| compound | symmetry | system | functional | remark | result |
|---|---|---|---|---|---|
| tetragonal BaPdF4 | I4/mcm | - | DFT (r2SCAN) | - | hole eff. mass (ab plane) 9.6 m0; hole effective mass along [001] 34 m0 |
| hexagonal KLiS | P6_3/mmc | - | DFT (r2SCAN) | - | n-type DOS effective mass 0.39 m0; conduction band effective density of states Nc at 300 K 6.2e+18 per cm³; energy difference between the first and second conduction bands 2.45 eV; hole mass 1.4 m0; density of states effective mass of holes 2.6 m0; valence band effective density of states Nv at 300 K 1e+20 per cm³ |
| K2MgTe2 | Ibam | on the lattice of K2CdTe2 | CAM-B3LYP | - | computed band gap 5.68 eV |
| rhombohedral CdGaSbS | R3m | - | r²SCAN+rVV10 | without LO-TO splitting | highest optical phonon frequency at Γ 307 cm-1 |
| monoclinic K2Sc2ZrTe6 | C2/m | - | r²SCAN+rVV10 | - | principal EFG component Vzz at the K site -1.12 ×10²¹ V/m²; quadrupole asymmetry parameter for potassium 0.03; K quadrupolar coupling constant CQ (absolute value) 1.63 MHz; highest ν_NQR(K) 0.815 MHz; principal EFG component Vzz at the Sc site -0.76 ×10²¹ V/m²; quadrupole asymmetry parameter for scandium 0.14 |
| amorphous Si36.1Al4.5O20.8N38.7 | - | - | r²SCAN+rVV10 | a learned potential made the glass | average Born effective charge of Al 2.85 e; average Born effective charge of N -2.31 e; average Born effective charge of O -1.97 e; average Born effective charge of Si 3.27 e |
| anti-Ruddlesden–Popper Ca4Bi2O | - | start: r²SCAN | G0W0 from r²SCAN | - | lowest direct Eg^QP (G0W0 from r2SCAN) 2.26 eV; Eg,dir − Eg (G0W0 on r2SCAN) 0.27 eV |
| cubic KLaTi2O6 | Fm-3m | - | LDA+U | without LO-TO splitting | highest optical phonon frequency at Γ 859 cm-1 |
| tetragonal Sr2MgF6 | I4/mmm | - | DFT (r2SCAN) | - | dE_g/dP 44.6 meV/GPa; computed ∂Eg/∂(ln V) -3.17 eV; computed rate of change of the minimum vertical gap with the natural logarithm of volume -3.17 eV; incompressibility K 71.0 GPa |
| monoclinic cadmium sulfite (CdSO3) | P2_1/c | - | DFT (r2SCAN) | - | mean Cd Bader volume 14.7 Å3; mean S Bader volume 11.0 Å3; mean O Bader volume 14.6 Å3 |
| trigonal cesium hexafluorohafnate (Cs2HfF6) | P-3m1 | - | BEEF-vdW | - | enthalpy of formation -3.61 eV/atom |
| monoclinic Ba3Mn2V4O14F2 | C2/m | T/K = 300 | r²SCAN+U | - | lattice contribution to the thermal conductivity along a within one grain of size 100 nm 1.1 W/m-K; grain-interior phonon thermal conductivity parallel to b at 100 nm grain size 2.1 W/m-K; lattice thermal conductivity along the c axis within a single 100 nm grain 1.2 W/m-K |
| orthorhombic Li3IrH6 | Pnma | electrons | r²SCAN + spin-orbit coupling | - | S (900 K, doping 1e+18 cm⁻³) -620 uV/K; S (900 K, doping 1e+19 cm⁻³) -423 uV/K; S (900 K, doping 1e+20 cm⁻³) -231 uV/K; S (900 K, doping 1e+21 cm⁻³) -79 uV/K |
| Cu3Ir4Sn2 | P-3m1 | - | r²SCAN+SOC | - | cell volume per atom 14.7 Å³/atom |
| MgGeO3 | Pbca | Mg on Ge's site, site 8c at 0.19 0.03 0.84 | r²SCAN with HSE06 band edges | - | unpaired-spin count for q = +2 0.00; unpaired-spin count for q = +1 1; unpaired-spin count for q = 0 0.00; unpaired-spin count for q = -1 1; unpaired-spin count for q = -2 0.00 |
| Ti2Ge3Si | C2221 | - | DFT (r2SCAN) | - | G 99 GPa; elastic modulus 237 GPa |